Formula  Symmetry  Theory  Remark  Largest atomic moment [μB]  Magnetisation [T]  Lead of parallel spins over the best other order [meV per magnetic atom]
monoclinic SrFeC4N4  No. 12  r2SCAN  the magnetic order is undecided  1.77  0.00  0.0